Simulation summary

r2SCAN+rVV10 predicts that a CuCl(110)/Cu2ZnSnS4(100) stack, lattice match 2 has an ideal work of separation of 0.405 J/m² and a smallest cross-interface atomic separation of 2.16 angstrom. r2SCAN shifted to the HSE06 gap gives Li6TlNbO6 in R-3m a long-wavelength index of refraction of 2.10, an ion-clamped dielectric constant of 4.40, a n at 589 nm of 2.17, a zero-frequency electronic birefringence Δn(0) of 0.063, a birefringence value (Δn) at λ = 589 nm of 0.074 and a reciprocal dispersive power of 22. r2SCAN+U predicts that Sr2Cr(CO3)F5 in P2_1/c has an electron occupation of the 2p subshell per fluorine atom of 5.7 and a mean energy of the filled fluorine 2p states measured from the valence band edge of -3.75 eV. r2SCAN with HSE06 band edges predicts that Si_P in zinc-blende boron phosphide (at the chemical potential limit most favorable to the defect) has a formation energy (charge 0, Fermi level at VBM) of 1.55 eV and a formation energy (charge -1, Fermi level at VBM) of 1.76 eV.